When HgInTeI in No. 156 (+1.6% equibiaxial strain in (0001)) is calculated with r²SCAN+D3(BJ), the m_h* (harmonic average over directions) is 0.335 m_e, the elastic strain energy is 2.673 meV per atom and the mean in-plane stress (negative in compression) is 0.714 GPa.